orthorhombic Ca₂Rh₄NiB₄ (Fmmm, no. 69)
functional: r²SCAN+rVV10
remark: doubtful: the average over energy may be far from the value at the Fermi level itself, and can even change the other way
density of states within about 0.4 eV of the Fermi level: 0.172 states/eV per atom

rhombohedral ordered Sr₁.₇₅Ca₀.₂₅P (R3m, no. 160)
functional: HISS
density of states within about 0.4 eV of the Fermi level: 0.397 states/eV per atom

tetragonal Au₃Ag (I4/mmm, no. 139), In substitutional on Au (InAu) (site 1 of 2), 1 in 24
functional: HISS
density of states within about 0.4 eV of the Fermi level: 0.227 states/eV per atom

ZnNiGaO4 (Imma)
functional: AM05
density of states within about 0.4 eV of the Fermi level: 0.282 states/eV per atom
spin polarisation near the Fermi level: 62.78 %
largest spin moment on one atom: 0.700 μB

Zr8LiPdAg2 (I4/mmm), +4.5% shear strain between [100] and [001]
functional: r2SCAN
density of states within about 0.4 eV of the Fermi level: 0.676 states/eV per atom
energy relative to the unstrained cell: 7.693 meV/atom
shear stress: 2.670 GPa

Nb5Si3 (P63/mcm), Co substituting for Si, 1 in 12
functional: r²SCAN+rVV10
density of states within about 0.4 eV of the Fermi level: 0.657 states/eV per atom

In4GaAsSb4 (R3m)
functional: HISS
density of states within about 0.4 eV of the Fermi level: 0.035 states/eV per atom

trigonal Pt₄PdCu₇ (P3̄m1, no. 164)
functional: r²SCAN+SOC
density of states within about 0.4 eV of the Fermi level: 0.399 states/eV per atom

CrPt3 (I4/mmm), spins up-down-up-down
functional: PBEsol
density of states within about 0.4 eV of the Fermi level: 1.040 states/eV per atom
largest spin moment on one atom: 2.414 μB
energy relative to the parallel start: -92.74 meV per Cr atom
experiment: CrPt3 (Pm-3m): ordered moment 2.22 μB (for Cr, 300 K, ordered alloy)

hexagonal In (P6₃/m, no. 176)
functional: HSEsol
density of states within about 0.4 eV of the Fermi level: 0.425 states/eV per atom

tetragonal Ba₂AuTe₂F₂ (P4̄m2, no. 115), neutral F vacancy defect (VF) (site 1 of 2), 28-atom cell
functional: HSE06
density of states within about 0.4 eV of the Fermi level: 0.374 states/eV per atom

hexagonal LaSi₂ (P6/mmm, no. 191)
functional: r2SCAN
density of states within about 0.4 eV of the Fermi level: 0.591 states/eV per atom
Drude plasma energy (mean over directions): 6.169 eV
Drude plasma energy (in the basal plane): 6.915 eV
Drude plasma energy (along c): 4.304 eV
resistivity times mean free path, ρλ (mean over directions): 9.123 10⁻¹⁶ Ω m²
resistivity times mean free path, ρλ (in the basal plane): 7.429 10⁻¹⁶ Ω m²